Calculated properties

DFT-r2SCAN run on PtCu4Au (Pmmm, orthorhombic) finished: unscreened plasma energy of free electrons = 6.38 eV, least unscreened plasma energy over polarisations = 6.30 eV, plasmonic quality −ε1/ε2 at 633 nm = 0.59, sunlight absorbed by an opaque piece = 29 %, daylight through a 10 nm film = 28 %, width of hyperbolic range = 0.00 eV
DFT-r2SCAN run on Ca3Cu2In4 (C2/m, monoclinic) finished: unscreened plasma energy of free electrons = 3.79 eV, least unscreened plasma energy over polarisations = 2.97 eV, lowest plasmon = 11.49 eV, plasmonic quality −ε1/ε2 at 633 nm = 0.56, sunlight absorbed by an opaque piece = 39 %, daylight through a 10 nm film = 30 %